Simulation summary

Pu2C3-type yttrium sesquicarbide, dilute $\mathrm{Zr_{Y}}$
functional: r²SCAN
remark: with a chemical potential of -0.68 eV for the replaced atom
E$_{sol}$ relative to the pure solute element: -0.63 eV

AlFe$_{2}$Mn (I4mm), single silicon impurity atom
functional: r²SCAN
remark: it replaces Al; with a chemical potential of -0.63 eV for the replaced atom
E$_{sol}$ relative to the pure solute element: -0.77 eV

B20 manganese monosilicide (P2$_{1}$3), single arsenic impurity atom
functional: r²SCAN
remark: it replaces Si; with a chemical potential of -0.14 eV for the replaced atom
E$_{sol}$ relative to the pure solute element: 0.62 eV

cubic tantalum carbide, dilute $\mathrm{O_{C}}$
functional: r²SCAN
remark: with a chemical potential of -0.36 eV for the replaced atom
E$_{sol}$ relative to the pure solute element: -2.93 eV